First-principles data

Within r2SCAN meta-GGA, ordered Sr0.5Ca0.5B6 (Fm-3m) is found to have a states at the Fermi level per eV per atom of its element (Sr 4d) of 0.019, a states at the Fermi level per eV per atom of its element (Ca 3d) of 0.018 and a states at the Fermi level per eV per atom of its element (B 2p) of 0.011.